{"compound": "In2GaP2Sb", "space_group": "Imm2", "system": "Pb(Ga) center, sublattice concentration 1/5", "method": "PET-MAD-S 1.6 (machine-learned potential)", "substitution energy [eV]": 1.42}
{"compound": "Na3Gd(BO3)2", "space_group": "P21/c", "method": "HSE06", "calculated least direct gap [eV]": 5.64}
{"compound": "Hf2NbZn2", "space_group": "C2/m", "method": "r2SCAN", "electrons per atom (filled shells, Hf 5d)": 3.3, "band centre from the Fermi level (filled shells, Hf 5d) [eV]": -1.72, "electrons per atom (filled shells, Nb 4d)": 4.6, "band centre from the Fermi level (filled shells, Nb 4d) [eV]": -1.36, "electrons per atom (filled shells, Zn 3d)": 9.9, "band centre from the Fermi level (filled shells, Zn 3d) [eV]": -7.28}
{"compound": "Y3Pd2Zn3", "space_group": "P-62m", "method": "r2SCAN", "bulk modulus [GPa]": 77}